DFT results

With HSE06, we obtain for MgZr3 (I4/mmm) a unit-cell volume (8 atoms) of 179.6 Å³.

With r2SCAN, we obtain for O26Si4Sr3Ta6 (P-62m) a unit cell volume (39 atoms) of 527.3 Å³ and a volume per atom of 13.52 Å³.

With r2SCAN, we obtain for TaTiAl2 (P4/mmm) a unit cell volume of 195.8 Å³ and a number of atoms in the cell of 12.

With r2SCAN+rVV10, we obtain for S3SnTa (Pnma) a volume of the conventional unit cell (Z = 4) of 431.8 Å³ and a volume per atom of 21.59 Å³.

Calculations on B2F7Na (C2/c) with PBE yield a volume of the unit cell of 614.8 Å³ and a number of atoms in the cell of 40.

With PET-OMat-S (machine-learned potential), we obtain for Co2Ga5La (Immm) a unit cell volume (Z = 2) of 276.5 Å³ and a volume per atom of 17.28 Å³.

With SevenNet-l3i5 (machine-learned potential), we obtain for AsGa2Sb (P3m1) a volume of the unit cell of 106.7 Å³ and a number of formula units Z of 1.

With PBEsol, we obtain for Mg2CuGaSe4 (Fmm2) a conventional cell volume of 758.2 Å³ and a number of formula units Z of 4.

Calculations on AsCo2DyP (Cmcm) with PBE yield a unit cell volume (20 atoms) of 317.0 Å³.

With BEEF-vdW, we obtain for Hg2Nb3 (I4/mmm) a unit cell volume (Z = 2) of 200.7 Å³.

Calculations on As2NNi2Sr2 (C2/m) with r2SCAN yield a cell volume (14 atoms) of 264.1 Å³.

Calculations on Si2Ta2TiZr (I4mm) with N12 yield a unit cell volume of 203.5 Å³, a number of atoms in the cell of 12 and a volume per atom of 16.96 Å³.

With PBE, we obtain for Ag2CaHfSn4 (P4/mmm) a conventional cell volume (8 atoms) of 187.0 Å³ and a volume per atom of 23.37 Å³.

Calculations on O3Rb2Sn2 (Pmmn) with r2SCAN+rVV10 yield a volume of the conventional unit cell (14 atoms) of 316.0 Å³ and a volume per atom of 22.57 Å³.

With PET-OMAD-S+D3(BJ) (machine-learned potential), we obtain for Br2F2Sn (Cmmm) a cell volume V (10 atoms) of 266.3 Å³.

With r2SCAN, we obtain for Co2N (Pbcn) a volume of the conventional unit cell of 109.8 Å³ and a number of formula units Z of 4.

Calculations on Ta3NbN4O4 (P1) with SevenNet-l3i5+D3(BJ) (machine-learned potential) yield a cell volume (12 atoms) of 163.9 Å³.

Calculations on Mg2GdAg (I4/mmm) with HSEsol yield a volume of the conventional unit cell of 173.0 Å³ and a number of formula units Z of 2.

Calculations on As3S6Sc (P21/m) with r2SCAN+rVV10 yield a unit cell volume (20 atoms) of 430.4 Å³.

With r2SCAN, we obtain for BiK2O6V (P212121) a unit cell volume (Z = 4) of 676.4 Å³.

Calculations on AsS2Te (P1) with HSE06+D3(BJ) yield a volume of the unit cell of 207.4 Å³ and a number of atoms in the cell of 8.

With rigid-ion Morse (force field), we obtain for Ni2O4Si (Fd-3m) a cell volume V of 530.1 Å³, a number of atoms in the cell of 56 and a volume per atom of 9.465 Å³.

Calculations on VGeSi (P4/nmm) with r2SCAN yield a unit cell volume of 81.16 Å³ and a number of formula units Z of 2.

With r2SCAN, we obtain for CuZn5Zr6 (Immm) a unit cell volume of 436.6 Å³ and a number of formula units Z of 2.

Calculations on K2PbS3SeTh (Pm) with r2SCANh+SOC yield a unit-cell volume (8 atoms) of 235.1 Å³.

With r2SCAN, we obtain for Ni5VZn4 (P4/mmm) a cell volume (Z = 1) of 115.8 Å³ and a volume per atom of 11.58 Å³.

Calculations on Ti8Zn (I4/mmm) with PET-OMat-S (machine-learned potential) yield a unit-cell volume (Z = 2) of 305.0 Å³ and a volume per atom of 16.94 Å³.

With HSE06, we obtain for Ba3Mg4Sb6Zn2 (P31m) a conventional cell volume of 469.7 Å³ and a number of atoms in the cell of 15.

With r2SCAN, we obtain for LaPtSi2 (Cmcm) a volume of the conventional unit cell (16 atoms) of 315.0 Å³.

Calculations on S4Sn3 (C2/m) with r2SCAN+rVV10 yield a volume of the conventional unit cell of 338.5 Å³ and a number of atoms in the cell of 14.

With HSE06, we obtain for ZnMnF6 (R-3) a unit-cell volume (hexagonal axes, Z = 3) of 299.9 Å³.

Calculations on K2As2SnS6 (P-3) with PBE yield a volume of the conventional unit cell (11 atoms) of 295.2 Å³ and a volume per atom of 26.83 Å³.